Simulation summary

CuY4Zn (P4/mmm) | DFT (r2SCAN) (remark: metallic, and in good metals electrons carry most of the heat) | B/G ratio 1.69 | longitudinal sound velocity 4.33 km s⁻¹ | transverse speed of sound 2.49 km s⁻¹ | Debye velocity 2.77 km s⁻¹ | Debye temperature 279 K | κL,min 0.60 W/(m·K)
GeLa12Ni6 (Im-3) | DFT (r2SCAN) | crystal density 6.64 g/cm^3
ordered CdS0.6Se0.4 (C2), neutral antisite selenium on the sulfur sublattice (Se_S) (site 2 of 2), 30-atom cell, from the pure elements | SevenNet-0 (machine-learned potential) | ΔEf 0.03 eV
Al4O8Sn (C2/m) | derived from the RPA on the volume (on r2SCAN's orbitals) | ρ_RPA 4.272 g/cm^3
CdFe2Ti (P4/mmm) | rVV10 (remark: doubtful) | C12 82.40 GPa | C13 123.9 GPa | C33 159.4 GPa | C44 110.1 GPa | maximum atom-resolved spin moment 1.574 Bohr magnetons | MCA energy (positive for easy-axis anisotropy) 0.104 meV per atom
B2Li2Na2O5 (Cmcm) | DFT (r2SCAN) | largest ωLO among the polar modes 1508 1/cm
Cu2O3Sr (Cmmm) | DFT-LDA | theoretical bandgap 0.00 eV
Ba2MnS5Sc (Cmc21) | r2SCAN+rVV10 | mean Bader atomic volume of barium 25.4 Å^3 | mean Bader atomic volume of manganese 11.8 Å^3 | mean Bader atomic volume of scandium 10.6 Å^3 | mean Bader atomic volume of sulfur 29.7 Å^3